HSE03 gives the (100) face of Mn3B4 (manganese boride) (Immm) (film thickness 5.8 Å) (remark: doubtful: it includes the strain energy of another functional's geometry) a surface energy of 2.75 J/m2.

r2SCAN gives the (001) surface of Ti3P (P42/n) a surface energy of 2.15 J/m2.

r2SCAN predicts that the (131) face of CeZr2N4 (cerium zirconium nitride) (Cmcm) has a surface energy of 1.47 J/m2.

r2SCAN predicts that the (010) surface of CrB-type LaGa (Cmcm) (ending in La over Ga) has a surface energy of 0.55 J/m2.

r2SCAN+rVV10 gives Ca4PrTb3Al4Te16(101) surface (P1) a surface energy of 0.53 J/m2.

r2SCAN predicts that the (110) surface of ZnIn2GeP4 (I-42m) has a surface energy of 0.78 J/m2.

r2SCAN+rVV10 predicts that the (211) face of CdAs2 (cadmium arsenide) (I4_122) has a surface energy of 0.66 J/m2.

r2SCAN gives the (102) face of MgCdZn2Te4 (magnesium cadmium zinc telluride) (I-4) a surface energy of 0.32 J/m2.

PET-OMAD-S (machine-learned potential) predicts that Zr8CN2(001) surface (C2/m) (film thickness 4.9 Å) has a surface energy of 1.32 J/m2.

Experimentally, KI (Fm-3m) has a surface energy of 0.139 J/m² ((001) face, extrapolated to 0 K, cleavage or contact angle). r2SCAN+rVV10 predicts that B1 KI(110) surface has a surface energy of 0.24 J/m2.

HSE06 gives the (10-10) surface of V2Mo3Cr4 (P-3m1) (7.3 Å film) (remark: doubtful: it includes the strain energy of another functional's geometry) a surface energy of 3.56 J/m2.

r2SCAN gives the (100) face of AgSnF5 (silver tin fluoride) (C2/c) (F-terminated, with F and AgSnF beneath) a surface energy of 0.22 J/m2.

r2SCAN gives HfGeS(100) surface (P4/nmm) (HfGeS-terminated, with HfGeS beneath) a surface energy of 1.22 J/m2.

PET-OMat-S (machine-learned potential) gives intermetallic CoAgAl2(100) surface (I-4m2) (film thickness 9.1 Å) a surface energy of 1.44 J/m2.

r2SCAN gives the (211) face of SrSm2O4 (strontium samarium oxide) (Fd-3m) (remark: may be polar) a surface energy of 1.27 J/m2.

r2SCAN predicts that the (001) face of ScNbB4 (scandium niobium boride) (Immm) has a surface energy of 3.79 J/m2.

r2SCAN predicts that CaAl2Sb2O7(0001) surface (R32) (remark: perhaps lowered by a distortion) has a surface energy of 0.78 J/m2.

r2SCAN predicts that the (116) surface of CaPt2In7 (I4/mmm) has a surface energy of 0.81 J/m2.

r2SCAN+rVV10 gives the (010) face of Pb15CuS48 (lead copper sulfide) (Cm) (remark: perhaps lowered by a distortion) a surface energy of 0.61 J/m2.

r2SCAN+D4 gives intermetallic ScZr(0001) surface (R-3m) a surface energy of 1.27 J/m2.

r2SCAN gives the (102) face of ScRh4Si2 (scandium rhodium silicide) (Pnma) a surface energy of 2.10 J/m2.

r2SCAN gives intermetallic LuNiGa2(170) surface (Cmcm) (NM calculation) a surface energy of 1.56 J/m2.

r2SCAN gives intermetallic NaAl12(211) surface (I4/mmm) a surface energy of 0.84 J/m2.

HSE06 gives Mg2Cd2Se3Te(11-20) surface (R3m) (film thickness 4.3 Å) a surface energy of 0.28 J/m2.

r2SCAN gives the (211) surface of Co2GaAl (Fm-3m) a surface energy of 2.31 J/m2.

r2SCAN predicts that Zn2SnGeP4(110) surface (I-4) has a surface energy of 0.85 J/m2.

r2SCAN gives the (20-23) face of LaPdSb (lanthanum palladium antimonide) (P6_3mc) a surface energy of 1.02 J/m2.

r2SCAN predicts that intermetallic Au4Ga3(110) surface (I4/mmm) (Au4Ga3-terminated, with Au4Ga3 beneath) has a surface energy of 0.51 J/m2.

r2SCAN+rVV10 gives the (0001) surface of Ti2SiTe2 (R-3m) a surface energy of 0.23 J/m2.

r2SCAN gives the (201) surface of TmMnSi (Pnma) a surface energy of 1.60 J/m2.

PBEsol gives the (10-10) face of Ti6MnP2 (titanium manganese phosphide) (P-62m) (film thickness 11.7 Å) a surface energy of 2.01 J/m2.

r2SCAN gives the (111) surface of MnFeCo2 (Pmm2) a surface energy of 2.31 J/m2.